Compound, Symmetry, Case, Functional, Remark, Result, experimental value
tetragonal ZrTa2Al4, "I4/mmm, tetragonal", -, r2SCAN meta-GGA, -, rms Fermi velocity 0.39 ×10⁶ m/s; density of states at the Fermi level for both spins 0.20 per eV per atom; electron–phonon mass-enhancement parameter λ 0.17; transport electron-phonon coupling constant 0.17; phonon energy ħω where cumulative λtr(ω) reaches λtr/2 16 meV; ħω_ph at 50% of cumulative ρ(77 K) 14 meV, -
cubic Cs2NaYbCl6, "Fm-3m, cubic", +1.2% biaxial strain in the (001) plane, GGA-PBEsol, -, mean atomic volume 30.1 Å3/atom, -
hexagonal La7Ni3, "P6_3mc, hexagonal", -, GGA-PBEsol, -, calculated band-gap energy 0.00 eV, "band gap 0 eV (hexagonal, a metal, no gap)"
orthorhombic Sr5Ca2Sn3N2, "Cmmm, orthorhombic", -, r2SCAN meta-GGA, -, λ_dip (reflectance) 440 nm; reflectivity at the dip wavelength 36 %, -
TbN, Fm-3m, -, AM05, -, elastic stiffness c33 358 GPa; elastic stiffness c44 120 GPa; elastic stiffness c66 120 GPa, -
YOI/In2Se3-oct vdW heterojunction, -, -, r2SCAN+rVV10, -, binding energy per unit area 11.3 meV/Å^2; d_int 3.67 Å; interlayer dipole step -0.110 eV, -
β-NaFeO2-type CdGeN2(210) slab, -, -, r2SCAN+rVV10, -, surface formation energy 1.79 J/m^2, -
MgSbTe2Br, C2/m, -, r2SCAN meta-GGA, -, lowest Γ-point phonon frequency excluding acoustic modes (imaginary reported as negative) 39.42 1/cm, -
tetragonal SrCrO3, "P4/mbm, tetragonal", -, r2SCAN+U, -, mn* parallel to the (001) plane 14 m0; me* along c 11 m0, -
tetragonal CdGa2SnAs4, "I-42m, tetragonal", -, DFT-LDA, -, mean atomic volume 24.6 Å3/atom, -
C49-TiSi2, -, at 600 K, r2SCAN meta-GGA, "metallic, and in good metals electrons carry most of the heat; by r2SCAN, their part is 43 W/(m K) at 300 K; the lattice part leaves out scattering by electrons, so may be too high", "lattice thermal conductivity along the a axis 21 W m-1 K-1; κph ∥ b 8.8 W m-1 K-1; κL,c 24 W m-1 K-1", -
rhombohedral RbPd2Te3, "R-3m, rhombohedral", -, r2SCAN+rVV10, -, distance to the convex hull 9 meV per atom; cohesive energy per atom 3.48 eV/atom; ρ 6.18 g/cm3; formation energy E_f calculated with spin–orbit coupling (SOC) -0.600 eV/atom, -
orthorhombic MnCu3Au2, "Fddd, orthorhombic", -, r2SCAN meta-GGA, -, Vzz(Mn) 1.73 ×10²¹ V/m²; Mn-site field-gradient asymmetry parameter 0.52; unsigned quadrupole coupling constant (QCC) of Mn 13.8 MHz; max. NQR freq. (Mn) 3.94 MHz, -
triclinic C19H14N2O4, "P-1, triclinic", -, r2SCAN+rVV10, -, distance to the convex hull 228 meV per atom; cohesive energy per atom 5.31 eV/atom; ρ 1.60 g/cm3, -
tetragonal CrFe5Al2, "I4/mmm, tetragonal", +1.2% uniaxial strain along [001], DFT-LDA, -, magnetic moment 0.43 μ_B/atom, -
tetragonal La2Ir4GaSi3, "P-4m2, tetragonal", "neutral Si vacancy (5-fold site), 30-atom cell", BLYP, -, average DOS within approximately ±0.4 eV of the Fermi level 0.497 states/eV per atom, -
cubic Cs2LiEuBr6, "Fm-3m, cubic", -, r2SCAN+rVV10, -, Vzz(Cs) -0.30 ×10²¹ V/m²; Cs-site field-gradient asymmetry parameter 0.00; unsigned quadrupole coupling constant (QCC) of Cs 0.024 MHz; max. NQR freq. (Cs) 0.005 MHz; Vzz(Li) 0.00 ×10²¹ V/m²; Vzz(Br) 10.0 ×10²¹ V/m², -
tetragonal CaZrRh, "P4/nmm, tetragonal", -, r2SCAN meta-GGA, -, ε2 at 0.5 eV excluding the intraband (Drude) term 10; ε2 at 0.75 eV excluding the intraband (Drude) term 12; ε2 at 1 eV excluding the intraband (Drude) term 23; ε2 at 1.25 eV excluding the intraband (Drude) term 27; ε2 at 1.5 eV excluding the intraband (Drude) term 24; ε2 at 2 eV excluding the intraband (Drude) term 11, -
monoclinic Hg2CdTe3, "Cc, monoclinic", interstitial H atom, a hydrogen-like model (on r2SCAN+rVV10's band mass), a hydrogen-like estimate, "deepest defect transition level, from the nearer of the VBM and CBM 0.00 eV; donor energy level below the bottom of the conduction band 0.00 eV", -
monoclinic FeRuO4(001) slab, "P2_1/c, monoclinic", "2 O termination above FeRu, from the bulk band edges", HSE06 hybrid DFT, -, valence band maximum below the vacuum level 7.17 eV, -
In2GaTe2S, P4mm, -, HSE06+D3(BJ), -, calculated band-gap energy 0.00 eV, -
CdGaAsS, R3m, -, r2SCAN meta-GGA, -, constant-volume specific heat capacity at 298 K 0.320 J/g·K, -
Er3Al5O12 garnet, -, -, DFT-LDA, -, formation energy per atom -3.68 eV/atom, -
tetragonal Sr2Pt4Ga3Al, "P-4m2, tetragonal", +2% uniaxial strain along [001], DFT-LDA, -, average DOS within approximately ±0.2 eV of the Fermi level 0.481 states/eV per atom, -
Ti2Nb3Al3, Pmmm, -, r2SCAN meta-GGA, -, "L* 79; a* value 1; color parameter b* 1; CIE 1976 a,b chroma 2", -
trigonal CdRhTeO6, "P-31c, trigonal", -, r2SCAN meta-GGA, -, magnetic moment 0.11 μ_B/atom, -
(H5O2)2(SO4), P-421c, -, r2SCAN+rVV10, -, ρ 1.68 g/cm3, -
trigonal CsRbPuBr6, "P-31c, trigonal", -, HSE06 hybrid DFT, -, calculated band-gap energy 2.20 eV, -
trigonal Ra2SrSe3, "P-3m1, trigonal", interstitial Se, r2SCAN+rVV10 with HSE06 band edges, further charges may be stable, emission bandwidth at 300 K for electron capture by a center of charge +2 0.60 eV, -
Ba3SrPt8, R3m, -, r2SCAN meta-GGA, -, λ_dip (reflectance) 420 nm; reflectivity at the dip wavelength 36 %, -
monoclinic RbSO2F(001) slab, "P2_1/m, monoclinic", "F termination above S, from the bulk band edges", HSE06 hybrid DFT, -, valence band maximum below the vacuum level 7.17 eV, -
Tl3CuTe2Se6, C2/m, -, r2SCAN+rVV10, -, density of states at the Fermi energy including spin-orbit interaction 0.07 per eV per atom, -